Calculations on KYCuBr6 [C2] with r²SCAN+U+rVV10 yield a field gradient Vzz (Cu) of -12.6 ×10²¹ V/m², a field gradient's asymmetry (Cu) of 0.01, a quadrupole coupling size (Cu) of 67.0 MHz and a highest NQR line (Cu) of 33.5 MHz.
With DFT-r2SCAN, we obtain for CaNi3Sn2 [P6_3/mmc] a field gradient Vzz (Ca) of -0.84 ×10²¹ V/m², a field gradient's asymmetry (Ca) of 0.00, a quadrupole coupling size (Ca) of 0.831 MHz, a highest NQR line (Ca) of 0.178 MHz, a field gradient Vzz (Sn) of 4.23 ×10²¹ V/m² and a field gradient's asymmetry (Sn) of 0.00.
Calculations on Na2Mg2(SO4)3 [C2/c] with DFT-r2SCAN yield a field gradient Vzz (Mg) of 0.41 ×10²¹ V/m², a field gradient's asymmetry (Mg) of 0.20, a quadrupole coupling size (Mg) of 1.95 MHz and a highest NQR line (Mg) of 0.581 MHz.
Calculations on La2YZnO [P4/mmm] with DFT-r2SCAN yield a field gradient Vzz (La) of -8.72 ×10²¹ V/m², a field gradient's asymmetry (La) of 0.41, a quadrupole coupling size (La) of 43.5 MHz, a highest NQR line (La) of 9.15 MHz, a field gradient Vzz (Y) of -12.0 ×10²¹ V/m² and a field gradient's asymmetry (Y) of 0.00.
With DFT-r2SCAN, we obtain for LaNiAu2 [Cmcm] a field gradient Vzz (La) of 5.35 ×10²¹ V/m², a quadrupole coupling size (La) of 26.6 MHz, a highest NQR line (La) of 5.63 MHz, a field gradient Vzz (Ni) of 5.22 ×10²¹ V/m² and a field gradient's asymmetry (Ni) of 0.11.
With DFT-r2SCAN, we obtain for Zr4As3P [R-3m] a field gradient Vzz (P) of 0.15 ×10²¹ V/m² and a field gradient's asymmetry (P) of 0.00.
Calculations on Hf2CuGa2 [C2/m] with DFT-r2SCAN yield a field gradient Vzz (Cu) of 1.71 ×10²¹ V/m², a field gradient's asymmetry (Cu) of 0.03, a quadrupole coupling size (Cu) of 9.11 MHz and a highest NQR line (Cu) of 4.55 MHz.
With DFT-r2SCAN, we obtain for Ca2RhIr2 [Immm] a field gradient Vzz (Ca) of -2.87 ×10²¹ V/m², a field gradient's asymmetry (Ca) of 0.16, a quadrupole coupling size (Ca) of 2.83 MHz, a highest NQR line (Ca) of 0.605 MHz and a field gradient Vzz (Rh) of 5.87 ×10²¹ V/m².
With r²SCAN+rVV10, we obtain for MnSbSe2I [C2/m] a field gradient Vzz (Sb) of -18.7 ×10²¹ V/m², a field gradient's asymmetry (Sb) of 0.04, a quadrupole coupling size (Sb) of 245 MHz, a highest NQR line (Sb) of 73.5 MHz, a field gradient Vzz (I) of -16.3 ×10²¹ V/m² and a field gradient's asymmetry (I) of 0.06.
With DFT-r2SCAN, we obtain for KTeOF3 [P2_1] a field gradient Vzz (K) of 1.29 ×10²¹ V/m², a field gradient's asymmetry (K) of 0.63, a quadrupole coupling size (K) of 1.89 MHz, a highest NQR line (K) of 1.00 MHz, a field gradient Vzz (Te) of -70.2 ×10²¹ V/m² and a field gradient's asymmetry (Te) of 0.11.
With r²SCAN+rVV10, we obtain for CsKTlCl3 [P2_1/m] a field gradient Vzz (Cs) of -2.24 ×10²¹ V/m², a field gradient's asymmetry (Cs) of 0.01, a quadrupole coupling size (Cs) of 0.186 MHz, a highest NQR line (Cs) of 0.040 MHz, a field gradient Vzz (K) of -1.20 ×10²¹ V/m² and a field gradient's asymmetry (K) of 0.41.
Calculations on Na5AgS3 [C2/c] with DFT-r2SCAN yield a field gradient Vzz (Ag) of -3.59 ×10²¹ V/m² and a field gradient's asymmetry (Ag) of 0.93.
With r²SCAN+rVV10, we obtain for CrSeS [P-6m2] a field gradient Vzz (Se) of -13.0 ×10²¹ V/m², a field gradient's asymmetry (Se) of 0.16, a field gradient Vzz (S) of -5.74 ×10²¹ V/m², a field gradient's asymmetry (S) of 0.06, a quadrupole coupling size (S) of 9.64 MHz and a highest NQR line (S) of 4.82 MHz.
Calculations on ZrMnCuSi2 [I-4m2] with DFT-r2SCAN yield a field gradient Vzz (Si) of -1.51 ×10²¹ V/m² and a field gradient's asymmetry (Si) of 0.03.
With DFT-r2SCAN, we obtain for SbTe3O8 [Ia-3] a field gradient Vzz (Sb) of -2.18 ×10²¹ V/m², a field gradient's asymmetry (Sb) of 0.00, a quadrupole coupling size (Sb) of 28.6 MHz, a highest NQR line (Sb) of 8.58 MHz, a field gradient Vzz (Te) of -45.3 ×10²¹ V/m² and a field gradient's asymmetry (Te) of 0.56.
Calculations on La5Si2P2 [Cmce] with r²SCAN+rVV10 yield a field gradient Vzz (Si) of 2.98 ×10²¹ V/m², a field gradient's asymmetry (Si) of 0.18, a field gradient Vzz (P) of -1.59 ×10²¹ V/m² and a field gradient's asymmetry (P) of 0.77.
Calculations on SrIr2In8 [Pbam] with DFT-r2SCAN yield a field gradient Vzz (Sr) of -2.98 ×10²¹ V/m², a field gradient's asymmetry (Sr) of 0.62, a quadrupole coupling size (Sr) of 22.0 MHz and a highest NQR line (Sr) of 3.55 MHz.
With r²SCAN+rVV10, we obtain for WMo3Te2Se2S4 [P3m1] a field gradient Vzz (W) of -19.7 ×10²¹ V/m² and a field gradient's asymmetry (W) of 0.00.
Calculations on NiZn6 [Cmcm] with DFT-r2SCAN yield a field gradient Vzz (Ni) of -0.67 ×10²¹ V/m², a field gradient's asymmetry (Ni) of 0.14, a quadrupole coupling size (Ni) of 2.63 MHz and a highest NQR line (Ni) of 1.32 MHz.
Calculations on LaNi2Ge2 [P4/nmm] with DFT-r2SCAN yield a field gradient Vzz (La) of 3.52 ×10²¹ V/m², a field gradient's asymmetry (La) of 0.00, a quadrupole coupling size (La) of 17.5 MHz and a highest NQR line (La) of 3.76 MHz.
With DFT-r2SCAN, we obtain for Ru2InP [Pmmn] a field gradient Vzz (Ru) of 6.64 ×10²¹ V/m², a field gradient's asymmetry (Ru) of 0.30, a quadrupole coupling size (Ru) of 73.8 MHz, a highest NQR line (Ru) of 21.8 MHz, a field gradient Vzz (In) of -15.1 ×10²¹ V/m² and a field gradient's asymmetry (In) of 0.53.
With r²SCAN+U+rVV10, we obtain for Cs3AgCo2Br8 [P-3m1] a field gradient Vzz (Ag) of -1.13 ×10²¹ V/m², a field gradient's asymmetry (Ag) of 0.11, a field gradient Vzz (Co) of 0.63 ×10²¹ V/m², a field gradient's asymmetry (Co) of 0.05, a quadrupole coupling size (Co) of 6.38 MHz and a highest NQR line (Co) of 1.37 MHz.
Calculations on Mg6NiIn3 [Pnnm] with DFT-r2SCAN yield a field gradient Vzz (Ni) of 2.70 ×10²¹ V/m², a field gradient's asymmetry (Ni) of 0.06, a quadrupole coupling size (Ni) of 10.6 MHz and a highest NQR line (Ni) of 5.29 MHz.
With DFT-r2SCAN, we obtain for Ti4CuO2 [Cmcm] a field gradient Vzz (Cu) of 2.76 ×10²¹ V/m², a field gradient's asymmetry (Cu) of 0.75, a quadrupole coupling size (Cu) of 14.7 MHz, a highest NQR line (Cu) of 8.00 MHz, a field gradient Vzz (O) of 1.69 ×10²¹ V/m² and a field gradient's asymmetry (O) of 0.34.